Computed values

Compound	Symmetry	Functional	Result
NbWC2	Imm2	r2SCAN	cell volume (Z = 2) 87.75 Å³
CuMo2N3	P-6m2	r²SCAN+rVV10	cell volume 63.54 Å³; number of formula units Z 1
BaCdO2	P4/mmm	PBEsol	cell volume (4 atoms) 68.24 Å³
LaO6SbSr2	R-3	r²SCANh	cell volume (hexagonal axes) 453.9 Å³; number of formula units Z 3
As2CdO6	C2/m	r²SCAN+rVV10	cell volume (18 atoms) 238.5 Å³; volume per atom 13.25 Å³
Hf8MnTe6	Pmmn	r2SCAN	cell volume 756.9 Å³; number of atoms in the cell 30
Cl2Cu3S2	I2_13	MACE-MPA-0 (machine-learned potential)	cell volume 591.9 Å³; number of formula units Z 4
AuEr	Pm-3m	revTPSS	cell volume 43.56 Å³; number of formula units Z 1